Within HSE06+D3(BJ), Hf2TiSe6 (R-3) is found to have a volume per atom of 22.4 Å^3/atom.

Within DFT-PBEsol, Cu6Pd2AuPt3 (#107) (-1.5% biaxial strain in the (100) plane) is found to have a volume per atom of 13.2 Å^3/atom.

HgK3I3 (#148) was studied in r2SCAN+rVV10, where its volume per atom equals 46.5 Å^3/atom.

Within DFT (r2SCAN), Ra2LiIO6 (#225) is found to have a volume per atom of 14.7 Å^3/atom.

Within DFT-PBEsol, PtRh3Mo4 (#35) is found to have a volume per atom of 14.4 Å^3/atom.

Within r2SCAN+rVV10, NbCrCoNiO6 (#148) is found to have a volume per atom of 10.2 Å^3/atom.

Mg15AlTe16 (C2/m) was studied in DFT (r2SCAN), where its volume per atom equals 34.0 Å^3/atom.

NdP5 (#11) was studied in DFT (r2SCAN), where its volume per atom equals 21.6 Å^3/atom.